{"compound": "C15 Al2Sc", "method": "vdW-DF2", "volume of the conventional unit cell (24 atoms) [Å³]": 443.8}
{"compound": "ScSH", "space_group": "P-6m2", "method": "PET-OMAD-S (machine-learned potential)", "volume of the conventional unit cell [Å³]": 36.05, "number of atoms in the cell": 3, "volume per atom [Å³]": 12.02}
{"compound": "AgSrO2", "space_group": "C2/m, monoclinic", "method": "PET-MAD-S 1.6 (machine-learned potential)", "volume of the conventional unit cell [Å³]": 247.1, "number of atoms in the cell": 16}
{"compound": "AlScGa2In4N8", "space_group": "C2, monoclinic", "method": "DFT-PBE", "volume of the conventional unit cell [Å³]": 446.8, "number of formula units Z": 2}
{"compound": "AlCuGeSe4", "space_group": "I-4, tetragonal", "method": "B3LYP", "volume of the conventional unit cell (14 atoms) [Å³]": 351.8}
{"compound": "Sn6SiC5", "space_group": "Cm, monoclinic", "method": "DFT-PBEsol", "volume of the conventional unit cell [Å³]": 435.4, "number of atoms in the cell": 24}
{"compound": "RuAg3Cl6", "space_group": "R-3, rhombohedral", "method": "r2SCAN+rVV10", "volume of the conventional unit cell (hexagonal axes) [Å³]": 644.1, "number of formula units Z": 3, "volume per atom [Å³]": 21.47}
{"compound": "Sc3Zr3Ru3CuPt2", "space_group": "Imm2", "method": "HSE12s", "volume of the conventional unit cell (24 atoms) [Å³]": 412.2}
{"compound": "MgCuCsTe2", "space_group": "Cccm, orthorhombic", "method": "r2SCAN+rVV10", "volume of the conventional unit cell [Å³]": 621.4, "number of formula units Z": 4}
{"compound": "Pt3W", "space_group": "P6_3/mmc, hexagonal", "method": "PET-MAD-S 1.6 (machine-learned potential)", "volume of the conventional unit cell [Å³]": 123.1, "number of formula units Z": 2}
{"compound": "Ac3Pd4Bi", "space_group": "P-6", "method": "DFT-PBE", "volume of the conventional unit cell [Å³]": 215.3, "number of formula units Z": 1}
{"compound": "langbeinite-type Be3Ca2Cs2F12", "method": "DFT-r2SCAN", "volume of the conventional unit cell [Å³]": 1206, "number of formula units Z": 4}
{"compound": "W2MoN3", "space_group": "P-6m2", "method": "DFT-PBEsol", "volume of the conventional unit cell [Å³]": 60.17, "number of atoms in the cell": 6}
{"compound": "Mo4NbTa2Ti", "space_group": "R-3m, rhombohedral", "method": "DFT-PBEsol", "volume of the conventional unit cell (hexagonal axes, Z = 3) [Å³]": 385.5}
{"compound": "matlockite (PbFCl)", "space_group": "P4/nmm, tetragonal", "method": "SevenNet-0 (machine-learned potential)", "volume of the conventional unit cell (6 atoms) [Å³]": 126.4}
{"compound": "beta-cristobalite SiO2", "space_group": "I-42d", "method": "DFT-r2SCAN", "volume of the conventional unit cell [Å³]": 179.6, "number of atoms in the cell": 12, "volume per atom [Å³]": 14.97}